Simulation summary

Formula, Symmetry, Theory, Remark, Magnetic moment [μB/formula unit]
CaO₇Te₂, "P3₁21, trigonal", r²SCAN, -, 0.00
CrO, "P4₂/mmc, tetragonal", r²SCAN, -, 0.00
Br₄Cl₂Np, "P1̄, triclinic", r2SCAN+rVV10, -, 0.00
MnO, "Cmc2₁, orthorhombic", r2SCAN+U, -, 0.00
Mn3Ge, Pm-3n, HSE06, doubtful; other calculations of this phase find no net moment, 12.28
spinel CdCr₂S₄, -, B3LYP, -, 6.00
Cu4Te3, Pmmn, r²SCAN, -, 0.00
CoFePt, "Cmcm, orthorhombic", r²SCAN, another spin order may be lower, 5.15
BNbRh, "Pnma, orthorhombic", r²SCAN, -, 0.00
Ba7Ca8AgO16, Pm, r²SCAN, -, 0.00
FeGaMn₂N, "P4/mmm, tetragonal", HSE06, another spin order may be lower, 10.07
NiSeTe, "P2₁/c, monoclinic", r²SCAN, -, 0.00
MnRuSn₄, "I4/mcm, tetragonal", r²SCAN, -, 0.00
B₃FeMgO₇, "Cmme, orthorhombic", r²SCAN, -, 0.00
InNbO₃, "R3̄, rhombohedral", r²SCAN, -, 0.00
Br₂O₃, "P1̄, triclinic", r2SCAN+rVV10, -, 0.00
Hf₂PSe₂, "R3̄m, rhombohedral", r2SCAN+D4, -, 0.00
CrMn₄Nb₅, "P4/mmm, tetragonal", MS0, -, 0.05
Cs₃CuS₄Si₂Te₂, "C2/c, monoclinic", r2SCAN+rVV10, -, 0.00
C₂LaNi, "Amm2, orthorhombic", r²SCAN, -, 0.00
CoHoPd₆, "Fm3̄m, cubic", r²SCAN, 4f moments left out; the magnetic order is undecided, 2.98
Zr2Fe3W, R-3m, r²SCAN, another spin order may be lower, 5.35
B₂BaHfO₆, "R3̄, rhombohedral", r2SCAN+rVV10, -, 0.00
OsPa, "Cmcm, orthorhombic", r²SCAN, -, 0.00
CoPt, Pm-3m, AM05, another spin order may be lower, 2.31
Ni₅PdPt₄, "P4/mmm, tetragonal", r²SCAN, -, 6.3
Al₃CuN₅Ta, "R3m, rhombohedral", HSE06, -, 0.00
NaMo6Se8, R-3, r²SCAN, -, 0.00
CuF₃Li, "Cc, monoclinic", r2SCAN+U, -, 0.00
RuV2O5, P2/c, HSE06, the magnetic order is undecided, 3.00
LiY2RuO6, P21/c, SOGGA, not the ground state, 3.0
CuFO, "C2/m, monoclinic", r2SCAN+D3(BJ), doubtful; another spin order may be lower, 1.00